Computed values

Co2WAl [P4/mmm]
functional: r²SCAN
lowest optical phonon at the zone centre (negative if imaginary): 154.2 cm⁻¹
mean linear thermal expansion coefficient at 300 K: 7.439 10⁻⁶/K
mean Grüneisen parameter at 300 K: 1.808
heat capacity at constant pressure at 300 K: 90.56 J/(mol K)
entropy at 298.15 K: 100.00 J/(mol K)

orthorhombic Al2InP2As [Imm2]
functional: PET-OMAD-S (machine-learned potential)
lowest optical phonon at the zone centre (negative if imaginary): 75.60 cm⁻¹
mean linear thermal expansion coefficient at 300 K: 4.014 10⁻⁶/K
mean Grüneisen parameter at 300 K: 0.540
heat capacity at constant pressure at 300 K: 131.34 J/(mol K)
entropy at 298.15 K: 164.82 J/(mol K)

ZrAuIn [F-43m]
functional: r²SCAN
lowest optical phonon at the zone centre (negative if imaginary): 153.9 cm⁻¹
mean linear thermal expansion coefficient at 300 K: 8.343 10⁻⁶/K
mean Grüneisen parameter at 300 K: 1.688
heat capacity at constant pressure at 300 K: 72.84 J/(mol K)
entropy at 298.15 K: 112.74 J/(mol K)

orthorhombic PbSi7 [Cmm2]
functional: GGA-PBEsol
lowest optical phonon at the zone centre (negative if imaginary): 58.28 cm⁻¹
mean linear thermal expansion coefficient at 300 K: 2.087 10⁻⁶/K
mean Grüneisen parameter at 300 K: 0.299
heat capacity at constant pressure at 300 K: 168.72 J/(mol K)
entropy at 298.15 K: 207.28 J/(mol K)